DFT results

Q: What does r2SCAN+rVV10, from the Fermi surface give for 1T-LiTiSe2?
A: The ⟨ω_p⟩ is 1.62 eV.

Q: What does r2SCAN with HSE06 band edges give for an Al-on-Ge substitution (AlGe) in kesterite Ag2ZnGeS4 (space group I-4) (at the chemical potential limit most favorable to the defect)?
A: The defect formation energy with E_F halfway between the VBM and CBM is 0.16 eV.

Task: estimate the PBEsol+U result for CuNO3 (space group R-3c).
Answer: incompressibility 63 GPa

Q: What does r2SCAN+rVV10 give for Ba2Zn2As2O (space group P-4m2)?
A: The incompressibility is 57 GPa.

Task: estimate the DFT-r2SCAN result for strontium platinum ruthenium oxide (SrPtRuO6) (space group P312).
Answer: ⟨q_Bader⟩(Sr) 1.71 e, ⟨q_Bader⟩(Pt) 1.77 e, ⟨q_Bader⟩(Ru) 2.17 e and ⟨q_Bader⟩(O) -0.94 e

Task: estimate the DFT-r2SCAN result for the 193Ir Mössbauer spectrum of Zr3NiIr2Zn2In (space group Amm2).
Answer: Ir IS vs. Ir metal 1.77 mm/s

Q: What does r2SCAN+rVV10 shifted to the HSE06 gap give for potassium barium cerium selenide (K2BaCeSe4) (space group P2/m)?
A: The n(0) is 2.28, the high-frequency dielectric constant ε_∞ is 5.22, the RI at 589 nm is 2.75, the optical anisotropy Δn in the long-wavelength limit is 0.230, the Δn at 589 nm is 0.560 and the lowest photon energy with direct absorption coefficient α_dir ≥ 1 μm⁻¹ is 2.00 eV.

Task: estimate the r2SCAN+rVV10 with HSE06 band edges result for P4/nmm LaOF(001) on Fd-3m ZnRh2O4(100).
Answer: valence-band edge of LaOF above that of ZnRh2O4 -0.842 eV and conduction-band edge of LaOF above that of ZnRh2O4 2.62 eV

Q: What does DFT-r2SCAN give for In6PSb5 (space group C222) (at a pressure of 2 GPa) (remark: without LO-TO splitting)?
A: The maximum zone-center phonon frequency (no LO-TO splitting) is 302 cm^-1.

Q: What does DFT-r2SCAN give for intermetallic Ba4Zn5Al (space group I4mm)?
A: The Ba 5p PDOS per atom integrated over occupied states is 6.0, the centroid of the occupied Ba 5p PDOS (E_F = 0) is -14.30 eV, the Zn 3d PDOS per atom integrated over occupied states is 10, the centroid of the occupied Zn 3d PDOS (E_F = 0) is -7.17 eV, the Al 3p PDOS per atom integrated over occupied states is 3.6 and the centroid of the occupied Al 3p PDOS (E_F = 0) is -2.19 eV.

Q: What does r2SCAN+U give for Li3Ni(CO3)(PO4) (space group P2_1/m)?
A: The ⟨q_Bader⟩(Li) is 0.91 e, the ⟨q_Bader⟩(Ni) is 1.38 e, the ⟨q_Bader⟩(C) is 2.35 e, the ⟨q_Bader⟩(P) is 3.87 e and the ⟨q_Bader⟩(O) is -1.48 e.

Q: What does DFT-r2SCAN give for La5Pt3Cu2Al15 (space group I4mm)?
A: The elastic stiffness C11 is 158 GPa, the elastic stiffness C12 is 44.3 GPa, the elastic stiffness C13 is 69.3 GPa, the elastic stiffness C33 is 150 GPa, the elastic stiffness C44 is 57.9 GPa and the elastic stiffness C66 is 52.1 GPa.

Task: estimate the r2SCAN+U result for the (110) surface of Ca2MnTa2O8 (space group C2/c) (ending in CaO over O, from the bulk band edges).
Answer: E_vac − E_CBM 0.46 eV

Q: What does DFT-r2SCAN give for strontium gallium niobium oxide (Sr2GaNbO6) (space group C2/m) (at 300 kelvin)?
A: The κ_ph is 4.3 W/(m K), the k_L (no isotope scattering) is 4.3 W/(m K), the lattice thermal conductivity at a crystallite size of 100 nm is 3.8 W/(m K), the thermal diffusivity due to phonons is 1.6 mm²/s, the C_V is 2.71 MJ/(m³ K) and the heat-capacity-weighted anharmonic linewidth (% of frequency) is 3.3.

Task: estimate the DFT-r2SCAN result for Ag2Au2Ga (space group Cmcm).
Answer: unscreened plasma frequency 6.89 eV, root mean square (RMS) electron velocity on the Fermi surface 10.1 ×10⁵ m/s, product of electrical resistivity ρ and carrier mean free path λ 11.1 ×10⁻¹⁶ Ω m², lowest free-carrier plasma energy 6.39 eV, plasma frequency along the direction where it is highest 7.42 eV and ρ_0λ along the best axis 9.91 ×10⁻¹⁶ Ω m²

Q: What does DFT-r2SCAN give for intermetallic VCo2Pt2 (space group Cmcm)?
A: The magnetic moment is 0.45 μB per atom.

Task: estimate the r2SCAN+rVV10 result for BaNb4O6(001) with a TaN(11-20) (P-62m) overlayer.
Answer: shortest interatomic distance across the interface 2.12 Å

Q: What does r2SCAN+rVV10 give for intermetallic SrPd2Bi2 (space group P4/nmm)?
A: The distance between the nearest palladium and bismuth atoms is 2.68 Å and the distance between the nearest strontium and palladium atoms is 3.52 Å.

Task: estimate the r2SCAN with HSE06 band edges result for a missing O atom (VO) in AgMoO2(PO4) (space group P2_1/c) (Wyckoff position 4e (0.04, 0.16, 0.76), at the chemical potential limit most favorable to the defect).
Answer: defect formation energy with E_F halfway between the VBM and CBM 1.15 eV

Task: estimate the r2SCAN+rVV10 result for La8GeAs3Se4 (space group R-3m).
Answer: imaginary part of the interband dielectric function at 3 eV 6.8 and imaginary part of the interband dielectric function at 5 eV 7.8

Task: estimate the HSE06+SOC result for n-type carriers in tantalum ruthenium phosphide (TaRuP) (space group Pnma).
Answer: peak thermoelectric power factor per relaxation time at 300 K 0.099 ×10¹⁰ W/(m K² s), peak thermoelectric power factor per relaxation time at 600 K 0.32 ×10¹⁰ W/(m K² s) and peak thermoelectric power factor per relaxation time at 900 K 0.65 ×10¹⁰ W/(m K² s)

Task: estimate the DFT-r2SCAN result for Nb3CN2 (space group Amm2).
Answer: lowest optical phonon frequency at Γ (imaginary shown as negative) 179.4 cm^-1

Q: What does DFT-r2SCAN give for Ag2Cu2NpS4 (space group C2/m)?
A: The electron density-of-states effective mass is 5.4 m_0, the N_C (300 K) is 3.2e+20 per cm³, the energy offset of the next same-spin conduction band is 0.10 eV, the hole mass is 0.75 m_0, the valence-band density-of-states effective mass is 1.1 m_0 and the effective valence band density of states (300 K) is 3e+19 per cm³.

Task: estimate the r2SCAN+rVV10 shifted to the HSE06 gap result for Nb3TeBr4Cl3 (space group P3m1).
Answer: n_o(589 nm) 2.41 and index of refraction along c at a wavelength of 589 nm 2.69

Q: What does DFT-r2SCAN give for a neutral missing Mn atom (Va_Mn) in intermetallic Mn2VGa (space group Fm-3m) (Mn-rich)?
A: The defect formation energy is 1.43 eV.

Task: estimate the DFT-r2SCAN result for Ba6Au5Ge (space group Cmmm).
Answer: imaginary part of the interband dielectric function at 3 eV 5.1 and imaginary part of the interband dielectric function at 5 eV 5.5

Task: estimate the WC result for intermetallic RuNiPtIn (space group F-43m).
Answer: magnetic moment 0.34 μB per atom

Task: estimate the r2SCAN+U+rVV10 result for cesium manganese bromide (CsMnBr3) (space group R-3m).
Answer: energy separation to the next valence band of the same spin 0.00 eV

Q: What does non-SCC DFTB (tight binding) give for SiO2 (space group Cc) (biaxial ε_∥ = +1.5%, (001) plane)?
A: The E_strain is 1.365 meV atom⁻¹ and the average of the two in-plane principal stresses (tension taken as positive) is 1.023 GPa.

Q: What does DFT-PBEsol give for titanium vanadium molybdenum nitride (Ti2VMoN2) (space group Imm2)?
A: The lowest optical phonon frequency at Γ (imaginary shown as negative) is 157.1 cm^-1.

Q: What does DFT-r2SCAN give for Pd7AuTe2 (space group I4/mmm)?
A: The Pd 4d PDOS per atom integrated over occupied states is 9.3, the centroid of the occupied Pd 4d PDOS (E_F = 0) is -2.77 eV, the Au 5d PDOS per atom integrated over occupied states is 9.7, the centroid of the occupied Au 5d PDOS (E_F = 0) is -3.82 eV, the Te 5s PDOS per atom integrated over occupied states is 1.7 and the centroid of the occupied Te 5s PDOS (E_F = 0) is -12.76 eV.

Task: estimate the HSE06+D3 result for zinc-blende MgS.
Answer: magnetic moment 0.00 μB per atom